{"compound": "NiAuSn4", "space_group": "P4/mmm", "system": "(101) surface, 7.4 Å film", "method": "PBEsol+DMFT", "electronic specific heat coefficient [mJ/(mol K²)]": 4.866}
{"compound": "Co2CsP2", "space_group": "I4/mmm", "method": "PBEsol+DMFT", "electronic specific heat coefficient [mJ/(mol K²)]": 6.990}
{"compound": "TiTaW2", "space_group": "Pmmm", "method": "PBEsol+DMFT", "electronic specific heat coefficient [mJ/(mol K²)]": 13.728}
{"compound": "In3NiSr", "space_group": "Fmm2", "method": "PBEsol+DMFT", "electronic specific heat coefficient [mJ/(mol K²)]": 7.110}
{"compound": "Rh2Ta", "space_group": "Cmcm", "system": "on the lattice of TaPt2", "method": "PBEsol+DMFT", "electronic specific heat coefficient [mJ/(mol K²)]": 7.395}
{"compound": "RuRh3Co2", "space_group": "P3m1", "method": "PBEsol+DMFT", "electronic specific heat coefficient [mJ/(mol K²)]": 52.698}
{"compound": "AlV3", "space_group": "P4/mmm", "method": "PBEsol+DMFT", "electronic specific heat coefficient [mJ/(mol K²)]": 8.508}
{"compound": "WZrTi2N4", "space_group": "Pmm2", "method": "PBEsol+DMFT", "electronic specific heat coefficient [mJ/(mol K²)]": 9.704}
{"compound": "WRuPdSi3", "space_group": "Pmm2", "method": "PBEsol+DMFT", "electronic specific heat coefficient [mJ/(mol K²)]": 2.694}
{"compound": "Pt10AlTiP2", "space_group": "I4/mmm", "method": "PBEsol+DMFT", "electronic specific heat coefficient [mJ/(mol K²)]": 18.20}
{"compound": "Pd3Sr2Sb4", "space_group": "P-4m2", "method": "PBEsol+DMFT", "electronic specific heat coefficient [mJ/(mol K²)]": 8.973}
{"compound": "gadolinium cuprate (Gd2CuO4)", "space_group": "I4/mmm", "system": "at 4 GPa", "method": "PBEsol+DMFT", "electronic specific heat coefficient [mJ/(mol K²)]": 3.332}
{"compound": "cubic perovskite SrNbO3", "space_group": "Pm-3m", "system": "+1.6% biaxial strain in the (111) plane", "method": "PBEsol+DMFT", "electronic specific heat coefficient [mJ/(mol K²)]": 4.325}
{"compound": "Pt3V", "space_group": "Pm-3m", "system": "-2% uniaxial strain along [111]", "method": "PBEsol+DMFT", "electronic specific heat coefficient [mJ/(mol K²)]": 41.44}
{"compound": "Hf2NbTe3SSe2", "space_group": "Cm", "method": "PBEsol+DMFT", "electronic specific heat coefficient [mJ/(mol K²)]": 10.566}
{"compound": "VZrTi2Ge2", "space_group": "P-4m2", "method": "PBEsol+DMFT", "electronic specific heat coefficient [mJ/(mol K²)]": 18.510}